{"formula": "Cu5Ni4Co", "sg": "C2/m", "xc": "PET-OMat-S (machine-learned potential)", "unit-cell volume (Z = 2) [Å³]": 224.7}
{"formula": "Mg3NaKO4", "sg": "Cm", "xc": "r2SCAN", "unit cell volume [Å³]": 243.5, "number of atoms in the cell": 18}
{"formula": "Co9Ta2Hf", "sg": "R-3m", "xc": "r2SCAN", "volume of the conventional unit cell (hexagonal axes) [Å³]": 456.8, "number of formula units Z": 3, "volume per atom [Å³]": 12.69}
{"formula": "ZrAg4Se4", "sg": "I-42m", "xc": "r2SCAN+rVV10", "unit cell volume (18 atoms) [Å³]": 459.7}
{"formula": "Al3In3As5Sb", "sg": "P3m1", "xc": "PET-MAD-S 1.6 (machine-learned potential)", "cell volume (Z = 1) [Å³]": 318.5}
{"formula": "V2LuYO8", "sg": "I-4m2", "xc": "CHGNet 0.3.0 (machine-learned potential)", "unit cell volume [Å³]": 323.2, "number of formula units Z": 2, "volume per atom [Å³]": 13.47}
{"formula": "Al2ZnTi3", "sg": "Cmmm", "xc": "r2SCAN", "unit-cell volume (12 atoms) [Å³]": 191.8}
{"formula": "Y2Sr3O6", "sg": "I4/mmm", "xc": "r2SCAN", "unit cell volume [Å³]": 375.8, "number of atoms in the cell": 22}
{"formula": "Al9Ag2Cu4", "sg": "C2", "xc": "r2SCAN", "unit cell volume [Å³]": 439.1, "number of atoms in the cell": 30}
{"formula": "AlSbSe2Te", "sg": "P3m1", "xc": "r2SCAN+D3(BJ)", "volume of the unit cell [Å³]": 127.7, "number of atoms in the cell": 5}
{"formula": "CsGdNi4Si4", "sg": "P4/mmm", "xc": "r2SCAN", "unit cell volume [Å³]": 188.2, "number of atoms in the cell": 10}
{"formula": "GaInZnTe4", "sg": "I-4", "xc": "r2SCAN", "volume of the unit cell (14 atoms) [Å³]": 454.8}
{"formula": "MnTl2F6", "sg": "Fm-3m", "xc": "r2SCAN+U", "unit cell volume (Z = 4) [Å³]": 611.6}
{"formula": "Zr4HfN5", "sg": "R-3m", "xc": "PBE", "conventional cell volume (hexagonal axes) [Å³]": 361.3, "number of formula units Z": 3}
{"formula": "Cr2GaC (chromium gallium carbide)", "sg": "P63/mmc", "xc": "r2SCAN", "unit cell volume [Å³]": 94.88, "number of formula units Z": 2}
{"formula": "Ir4Fe", "sg": "I4/m", "xc": "r2SCAN", "volume of the conventional unit cell (Z = 2) [Å³]": 138.6}